At the HSE06 level, CdZn5S3Se3 (P3m1) shows a calculated electronic band gap of 2.31 eV.

According to r2SCAN+rVV10, Zr4AlN2 (Cmcm) has a calculated electronic band gap of 0.00 eV.

In the lab, ReO3 (Pm-3m) shows a band gap of 0 eV (metallic, no gap). At the r2SCAN level, cubic ReO3 (Pm-3m) shows a calculated electronic band gap of 0.00 eV.

According to HSEsol, Hg5CrNi2O8 (P4/mmm, #123) has a calculated electronic band gap of 0.00 eV.